Calculated properties

Crystal, Symmetry, Case, Method, Remark, Result
Cs3K3SrI8, R-3m, -, r2SCAN+rVV10, -, calculated band gap 4.49 eV
Sc2Hf2Sn2N, I4/mmm, -, r2SCAN meta-GGA, "metallic, and in good metals electrons carry most of the heat", bulk-to-shear modulus ratio 2.32; longitudinal speed of sound 4.55 km s⁻¹; speed of sound (transverse waves) 2.38 km s⁻¹; vm 2.66 km s⁻¹; θD 290 K; glass limit of κ_lat 0.69 W/m·K
Sr2PdAu3Sn4, P-4m2, -, r2SCAN meta-GGA, -, per-atom electron population of the occupied Pd(4d) states 9.4; EF-referenced center of mass of the occupied Pd 4d partial DOS -2.99 eV; per-atom electron population of the occupied Au(5d) states 9.7; EF-referenced center of mass of the occupied Au 5d partial DOS -5.11 eV; per-atom electron population of the occupied Sn(5s) states 1.6; EF-referenced center of mass of the occupied Sn 5s partial DOS -7.44 eV
NaBTiO4, I-4, -, DFT (PBEsol), -, lowest zone-centre optic mode frequency (negative when imaginary) 121.8 cm⁻¹; direction-averaged optical dielectric constant 3.280; mean long-wavelength refractive index 1.811; double refraction (ne − no) -0.007
ordered MgTe0.25Se0.5S0.25, P-4m2, "Al at the Mg position, Wyckoff position 2g (0, 0.5, 0.15), chemical potential limit giving the lowest defect formation energy", r2SCAN+rVV10 with HSE06 band edges, further charges may be stable, "formation energy (charge +1, Fermi level at VBM) -1.39 eV; formation energy (charge -1, Fermi level at VBM) 4.04 eV"
Ba3Pt2Bi7, P2/m, -, r2SCAN+rVV10, -, ΔHf -0.66 eV/atom
Sr2CaAlO4F, Fmmm, -, r2SCAN meta-GGA, -, net magnetic moment μ 0.00 μB/atom
Mg2FeAsO6, R3, -, r2SCAN+U, -, density of states effective mass for electrons 4.0 mₑ; effective density of states for electrons at T = 300 K 2e+20 cm⁻³; separation between the lowest conduction band and the next one of the same spin 0.16 eV; effective mass of a hole (m*h) 6.0 mₑ; valence-band density-of-states effective mass 8.3 mₑ; 300 K effective density of valence-band states NV 6e+20 cm⁻³
Ba6SrZr(BO3)6, R-3, "N at the O position, 18f (0.04, 0.15, 0.38)", r2SCAN with HSE06 band edges, -, ZPL energy for electron capture by the 0 charge state 3.70 eV; structural relaxation energy after a defect of charge 0 captures an electron 1.33 eV; average phonon energy ⟨ħω⟩ for electron trapping at a defect of charge 0 73 meV; lower bound to the Huang-Rhys S factor for electron capture at a centre in charge state 0 18.4; vertical emission energy for radiative electron capture by the 0 state 2.37 eV
Sr2CuO2Cl2, I4/mmm, -, HSE06 hybrid DFT, -, calculated lowest direct bandgap 3.54 eV
InBi3, C222, -, r2SCAN+rVV10, -, 11 component of the elastic stiffness tensor in Voigt notation 100 GPa; 12 component of the elastic stiffness tensor in Voigt notation 30.6 GPa; 13 component of the elastic stiffness tensor in Voigt notation 30.7 GPa; 22 component of the elastic stiffness tensor in Voigt notation 64.9 GPa; 23 component of the elastic stiffness tensor in Voigt notation 48.3 GPa; 33 component of the elastic stiffness tensor in Voigt notation 74.2 GPa
Ag2Cr2PS6, C2/m, -, r2SCAN meta-GGA, -, mean Cr spin magnetic moment including the spin polarization it induces 2.5 μ_B
Rb2PdOSe, Imm2, sheared by +1.8% between the [010] and [001] axes, PET-OMat-S (machine-learned potential), -, E(ε) − E(0) 0.136 meV/atom; shearing stress (τ) 0.097 GPa
K5CuP2, R-3m, -, r2SCAN+rVV10, -, conduction-band effective mass 0.29 mₑ
perovskite strontium germanate, -, electrons as charge carriers, r2SCAN + SOC, "The undoped crystal's own electrons and holes change the coefficient by 10 μV/K or more up to 10¹⁸ per cm³ at 900 K, and the second set's often at heavier doping and lower temperature too. Those values hang on the gap, and on giving electrons and holes the same relaxation time. r2SCAN usually makes a gap too narrow. HSE06 gives these bands a gap of 2.01 eV", maximum PF/τ at 300 K 1.7 ×10¹⁰ W/(m K² s); maximum PF/τ at 600 K 4.8 ×10¹⁰ W/(m K² s); maximum PF/τ at 900 K 8.8 ×10¹⁰ W/(m K² s)
BaCa2V2O8, R-3, -, r2SCAN meta-GGA, -, Vzz(Ba) -19.1 ×10²¹ V/m²; EFG asymmetry parameter η at the Ba site 0.00; abs(CQ) for Ba 109 MHz; highest zero-field quadrupole resonance frequency of the Ba nuclei 54.6 MHz; Vzz(Ca) -0.049 ×10²¹ V/m²; EFG asymmetry parameter η at the Ca site 0.00
"cubic TiN(100)/3R-CuCrO2(01-12) junction, lattice match 2", -, -, r2SCAN+rVV10, -, minimum interfacial distance 2.04 Å; interface dipole potential -0.576 eV
Sr2YMg9, R-3m, -, r2SCAN meta-GGA, -, plasma energy 4.14 eV; RMS Fermi velocity 5.52 ×10⁵ m/s; ρλ 16.8 ×10⁻¹⁶ Ω m²; min. plasma freq. 4.02 eV; largest principal plasma frequency 4.37 eV; ρλ along the most favorable axis 14.7 ×10⁻¹⁶ Ω m²
Sr2Ir3PdSi4, P-4m2, -, r2SCAN meta-GGA, -, imaginary dielectric function ε2 (interband only) at 3 eV 7.3; imaginary dielectric function ε2 (interband only) at 5 eV 4.9
CsCaMn2Br8, P-3, -, r2SCAN+U+rVV10, -, plasma energy 0.81 eV; RMS Fermi velocity 1.00 ×10⁵ m/s; ρλ 83.2 ×10⁻¹⁶ Ω m²; min. plasma freq. 0.73 eV; largest principal plasma frequency 0.84 eV; ρλ along the most favorable axis 78.4 ×10⁻¹⁶ Ω m²
BaCd2, P6/mmm, -, HSE06 hybrid DFT, doubtful: it relaxed to a cell whose proportions differ from the given one's by over 8%, θD from the mean sound velocity 120.7 K
W2Ta3, C2/m, -, DFT (PBEsol), -, lowest zone-centre optic mode frequency (negative when imaginary) 110.8 cm⁻¹
CaNiO3, R-3c, -, r2SCAN+U, -, per-atom electron population of the occupied Ni(3d) states 8.0; EF-referenced center of mass of the occupied Ni 3d partial DOS -3.72 eV; per-atom electron population of the occupied O(2p) states 5.0; EF-referenced center of mass of the occupied O 2p partial DOS -2.36 eV
L12 Pt3In, Pm-3m, "W at the In position, substitution level 1/8", PET-MAD-S 1.6 (machine-learned potential), -, substitution energy E_sub -0.04 eV
Hf10Si7, P-31m, -, r2SCAN meta-GGA, -, volume per atom 18.1 Å^3/atom
Sc4FePt, P4/mmm, -, DFT-LDA, -, mean density of states in a window of roughly ±0.2 eV centred on EF 1.018 states/eV per atom
Ti2Rh, I4/mmm, "biaxial ε∥ = -1.2%, (001) plane", HISS, -, lowest zone-centre optic mode frequency (negative when imaginary) 185.7 cm⁻¹
CuPS3, P4_2/mnm, -, r2SCAN meta-GGA, -, ΔHf -0.31 eV/atom
MnPdPt4As, P4/mmm, -, r2SCAN meta-GGA, -, site-projected magnetic moment of Mn 4.21 μ_B; site-projected magnetic moment of Pd 0.14 μ_B; site-projected magnetic moment of Pt 0.08 μ_B
Ba2GdCl7 (010), P2_1/c, "top layer Cl, then Ba", r2SCAN+rVV10, -, local moment on the gadolinium atoms nearest the surface 6.95 μ_B
Li3PdIn2O6, C2/m, -, r2SCAN meta-GGA, -, effective hole mass parallel to b 4.0 mₑ; hole effective mass at 18° from the c* axis 5.0 mₑ; hole effective mass mh* at 18° from [100] 17 mₑ
Ni(O2)F, C222_1, -, r2SCAN+U, "may be too low, without LO-TO splitting", phonon cut-off frequency ν_max 1152 cm⁻¹